Calculated properties

optB86b-vdW predicts that NbNiSi$_{2}$ (P4/nmm) (remark: doubtful: it includes the strain energy of another functional's geometry) has an enthalpy of formation of -0.6 eV atom⁻¹.
r2SCAN+rVV10 with HSE06 band edges gives C on As's site in Ba2MgAs2 (Cmc21) (site 4a at 0 0.17 0.71) a spectral width of the emission at T = 300 K (h⁺ capture, initial q = -1) of 0.35 eV.